First-principles data

| Crystal | Space group | Case | experiment | Functional | Remark | Result |
|---|---|---|---|---|---|---|
| AgBi5Nb4O18 | Cm | - | - | r2SCAN | - | single-crystal elastic constant C11 171 GPa; single-crystal elastic constant C12 48.5 GPa; single-crystal elastic constant C13 22.1 GPa; single-crystal elastic constant C22 113 GPa; single-crystal elastic constant C23 30.0 GPa; single-crystal elastic constant C33 135 GPa |
| B2BiHO5 | P31 | - | - | r2SCAN | - | average Bader volume of Bi 17.6 Å3; average Bader volume of H 1.8 Å3; average Bader volume of B 1.2 Å3; average Bader volume of O 12.9 Å3 |
| AlCo2Fe(100) surface | P4/mmm | terminated by 2 Co, with FeAl beneath | - | r2SCAN | - | WF 4.1 eV |
| Mo2P | P21/m | - | - | r2SCAN | - | mean Bader effective charge QB of Mo 0.52 e; mean Bader effective charge QB of P -1.03 e |
| CaFe2Ga2C | P4/mmm | - | - | r2SCAN | - | R(450 nm) 49 %; R(550 nm) 44 %; R(633 nm) 44 %; R(650 nm) 44 % |
| 2H-S2W | P63/mmc | C_{S} | - | r²SCAN+rVV10 with HSE06 band edges | further charges may be stable | no. of unpaired e⁻ (charge 0) 0.00; no. of unpaired e⁻ (charge -1) 1 |
| C13H23BN2 | P21 | - | - | r²SCAN+rVV10 | - | electric field gradient (EFG) Vzz at boron nuclei 0.75 ×10²¹ V/m²; ηQ(B) 0.67; absolute value of the nuclear quadrupole coupling constant of boron 0.733 MHz; highest ν_NQR(B) 0.393 MHz |
| GeMgO6Y2 | R-3 | - | - | G0W0+BSE | - | index of refraction n at a wavelength of 589 nm accounting for electron-hole attraction 2.014 |
| LaO3Rh | Cmcm | - | LaO3Rh (perovskite, Pnma): density = 7.866 g/cm³ (from unit-cell volume) | r2SCAN | - | E_hull 65 meV atom⁻¹; cohesive energy (E_coh) 5.90 eV/atom; ρ 7.80 g/cm3 |
| rhombohedral perovskite GaLaO3 | - | free carriers (electrons) | - | r²SCAN + spin-orbit coupling | - | Seebeck coefficient α for a doping density of 1e+18/cm³ at 300 K -402 μV/K; Seebeck coefficient α for a doping density of 1e+19/cm³ at 300 K -211 μV/K; Seebeck coefficient α for a doping density of 1e+20/cm³ at 300 K -68 μV/K |
| Ba2PbS4Sr | Imma | - | - | r²SCAN+rVV10 | - | mean Bader effective charge QB of Ba 1.45 e; mean Bader effective charge QB of Sr 1.53 e; mean Bader effective charge QB of Pb 1.05 e; mean Bader effective charge QB of S -1.37 e |
| Ba9La2S12(101) surface | C2/m | terminated by 2 S, with Ba9La2S8 beneath, from the bulk band edges | - | r²SCAN+rVV10 | - | surface IP 4.8 eV |
| half-Heusler BiPtY | - | - | - | r2SCAN | - | G 46 GPa; Young's modulus E 120 GPa |
| C4Si3Ti | R3m | external pressure of 16 GPa | - | r2SCAN | - | lowest zone-center optical phonon frequency (negative if imaginary) 102.2 cm⁻¹; lattice thermal conductivity (κxx + κyy + κzz)/3 at 300 K 140.0 W/(m K); lattice thermal conductivity perpendicular to the c axis at 300 K 197.0 W/(m K); isotopically pure lattice thermal conductivity κ_pure at 300 K, averaged over x, y and z 164.3 W/(m K) |
| Sr2Pt4Ge3Si | P-4m2 | - | - | r2SCAN | - | plasma energy 4.92 eV; Fermi-surface rms average of vF 6.68 ×10⁵ m/s; interconnect figure of merit ρλ 13.9 ×10⁻¹⁶ Ω m²; ħω_p,min 2.76 eV; largest principal plasma frequency 5.70 eV; electrical resistivity times electron mean free path (ρ·λ) for transport along the best axis 10.1 ×10⁻¹⁶ Ω m² |
| Cr(110) on B-ended TiB2(0001) (aluminium diboride structure) | - | - | - | r²SCAN+rVV10 | - | work of separation 5.16 J/m2; adhesion work (no more than twice the surface energy of the metal) 5.16 J/m2; equilibrium interface separation deq 1.72 Å |
| AuBa2Ga4Ge3 | P-4m2 | - | - | r2SCAN | - | ρλ along the worst axis 87.8 ×10⁻¹⁶ Ω m² |
| Au3Ga2La | C2/m | - | - | r2SCAN | - | electric field gradient (EFG) Vzz at lanthanum nuclei 5.04 ×10²¹ V/m²; ηQ(La) 0.20; absolute value of the nuclear quadrupole coupling constant of lanthanum 25.1 MHz; highest ν_NQR(La) 5.36 MHz |
| γ-MoC | P-6m2 | - | - | LDA | - | mean density of states in a window of roughly ±0.2 eV centred on EF 0.204 states/eV per atom; ⟨vF⟩ 5.874 10⁵ m/s |
| β-InSe | - | N_{Se}, growth conditions giving the lowest defect formation energy | - | r²SCAN+rVV10 with HSE06 band edges | - | defect formation energy of the +1 charge state for EF at the valence band edge 3.32 eV; defect formation energy of the 0 charge state for EF at the valence band edge 2.53 eV; defect formation energy of the -1 charge state for EF at the valence band edge 2.93 eV |
| Nb2Rh2AlSb | I-42d | - | - | PET-OMAD-S (machine-learned potential) | - | G_Hill 81.83 GPa; Young's modulus E in the Hill approximation 212.6 GPa; stiffness matrix element C11 280.0 GPa; stiffness matrix element C12 126.5 GPa; stiffness matrix element C13 124.2 GPa; stiffness matrix element C33 279.1 GPa |
| F4Pd | Fdd2 | H_{i}, chemical potentials set by the host's decomposition products | - | r²SCAN with HSE06 band edges | - | defect formation energy of the +1 charge state for EF at the valence band edge -1.00 eV; defect formation energy of the 0 charge state for EF at the valence band edge 0.46 eV |
| AlGaInN3 | I212121 | - | - | r2SCAN | - | ρ 5.698 g/cm3; average nearest-neighbour interatomic distance 1.957 Å; lattice parameter a 4.619 Å; lattice constant b 4.645 Å; c 27.55 Å |
| monoclinic HfO2 | - | S_{O}–N_{i} center | - | HSE06 | S_O–N_i(+5) can rearrange into a lower defect; S_O–N_i(+5) may not be converged; S_O–N_i can rearrange into a lower defect; a level of S_O–N_i may be missing | spin magnetic moment in the +5 charge state 0 μB |
| NbRu2RhAl2 | P4mm | - | - | HSEsol | - | mean density of states in a window of roughly ±0.4 eV centred on EF 0.319 states/eV per atom |
| Ge4LaY2 | Immm | - | - | r2SCAN | - | 5d-projected electron count per La site in the occupied bands 2.2; La 5d-band center vs. EF (occupied states) -2.41 eV; 4f-projected electron count per La site in the occupied bands 0.2; La 4f-band center vs. EF (occupied states) -1.51 eV; 4d-projected electron count per Y site in the occupied bands 2.1; Y 4d-band center vs. EF (occupied states) -2.22 eV |
| O6V2W | P42/mnm | under uniaxial strain of -1.5% in the [100] direction | - | PET-OMat-S (machine-learned potential) | - | strain energy per atom 1.140 meV atom⁻¹; applied uniaxial stress (σ > 0 for tension) -2.154 GPa |
| CaGeSr | Pnma | at a temperature of 600 K | - | r2SCAN | - | median free path ℓ of the phonons that carry heat 8.5 nm; median vg of heat-carrying phonons 2.2 km/s; thermal-conductivity-weighted median phonon lifetime 3.6 ps |
| CaCuAu | P-6m2 | - | - | r2SCAN | - | ρλ along the worst axis 19.4 ×10⁻¹⁶ Ω m² |
| CoO5PuSr | C2/c | - | - | HSE06 | - | max. abs. magnetic moment per Co atom (within atomic spheres) 2.44 μB; max. abs. magnetic moment per Pu atom (within atomic spheres) 2.21 μB; max. abs. magnetic moment per O atom (within atomic spheres) 0.10 μB |
| BBiTi3 | Cmcm | - | - | r2SCAN | - | mean imaginary part of the interband dielectric function from 800 to 2500 nm 25 |
| BaCaSb2Zn | Cmc21 | - | - | r²SCAN+rVV10 | - | hole effective mass along the c axis 0.16 m_0; m*h,a 0.74 m_0; b-axis hole effective mass 1.3 m_0 |